r2SCAN gives SnMo2O6 (#14) a conventional cell volume (18 atoms) of 204.7 Å³. PBEsol predicts that AuCuInGaTe3Se (#1) has a volume of the unit cell of 224.6 Å³, a number of formula units Z of 1 and a volume per atom of 28.08 Å³. r2SCAN predicts that silver indium sulfide (AgInS2) (#92) has a unit cell volume of 413.1 Å³ and a number of atoms in the cell of 16. r2SCAN gives Hf5Mn7 (#164) a unit cell volume (Z = 1) of 201.7 Å³. r2SCAN gives La2RhCu (#11) a unit cell volume (Z = 2) of 194.8 Å³ and a volume per atom of 24.35 Å³. vdW-DF-cx gives SiSe (Pnma) a unit cell volume of 167.8 Å³ and a number of atoms in the cell of 8. PBEsol gives YNiB2 (#38) a unit cell volume of 106.4 Å³, a number of atoms in the cell of 8 and a volume per atom of 13.29 Å³. r2SCAN gives In2AlP3 (I-4m2) a unit cell volume of 286.3 Å³, a number of formula units Z of 2 and a volume per atom of 23.86 Å³. SevenNet-l3i5+D3(BJ) (machine-learned potential) gives MgZnF4 (#65) a unit cell volume (12 atoms) of 138.3 Å³ and a volume per atom of 11.53 Å³. PBEsol predicts that HfCo2In (#71) has a conventional cell volume (Z = 2) of 116.7 Å³. r2SCAN predicts that Cs2K2Cd2Te3Se (#5) has a cell volume of 797.8 Å³, a number of formula units Z of 2 and a volume per atom of 39.89 Å³. r2SCAN0 predicts that vacancy-ordered double perovskite cesium tellurium bromide (#225) has a cell volume of 1344 Å³ and a number of formula units Z of 4. r2SCAN gives LaAgSn (#186) a cell volume V of 160.8 Å³ and a number of atoms in the cell of 6. BEEF-vdW predicts that hcp rubidium (#194) has a unit cell volume (2 atoms) of 188.8 Å³. r2SCAN predicts that Co2PtAl3 (#123) has a cell volume (Z = 1) of 73.92 Å³. EAM (force field) predicts that Fe5Ni (#65) has a unit cell volume (Z = 2) of 138.1 Å³. HISS gives Fr2MoOI5 (#107) (remark: not the ground state) a unit cell volume of 794.9 Å³ and a number of formula units Z of 2. PBEsol gives α-gallium a cell volume V (8 atoms) of 152.2 Å³ and a volume per atom of 19.02 Å³. RPBE+D3 predicts that InB3N4 (P-43m) has a unit cell volume (Z = 1) of 65.11 Å³. PBEsol predicts that Ba2ScTaO6 (P4/mmm) has a unit cell volume of 138.1 Å³ and a number of formula units Z of 1. PET-OMat-S (machine-learned potential) gives Ca3Ni4In4 (#217) a volume of the unit cell (Z = 2) of 475.2 Å³ and a volume per atom of 21.60 Å³. r2SCAN predicts that HfCoNiSi2 (#12) has a cell volume (Z = 4) of 264.0 Å³ and a volume per atom of 13.20 Å³. PBEsol gives Ti3Co3Cu2Al4 (C222) a volume of the conventional unit cell of 316.0 Å³ and a number of atoms in the cell of 24. r2SCAN+D3(BJ)-ATM gives Zr5Al2Ge3 (R-3m) a unit cell volume (hexagonal axes) of 635.5 Å³ and a number of formula units Z of 3.